crystal; space group; case; functional; result
lithium beryllium aluminum oxide LiBeAlO3; P6_3mc, no. 186; -; r²SCAN; formation energy -2.95 eV/atom
Al1 As2 Ga2 Sb1; Cm, no. 8; -1% (001) biaxial strain; PET-MAD-S 1.6 (machine-learned potential); "energy relative to the unstrained cell 1.893 meV/atom; mean in-plane stress, positive in tension -1.192 GPa"